Calculated properties

DFT (r2SCAN) gives CuYSb2 (space group P4/nmm) an average linear thermal expansivity at T = 300 K of 16.6 ppm/K, a thermodynamic Gruneisen parameter (300 K) of 2.05, a thermal pressure coefficient γ_V at 300 K of 3.6 MPa/K, a relative volume increase due to zero-point motion of 0.40 % of volume and a V(300 K) of 23.24 Å3/atom.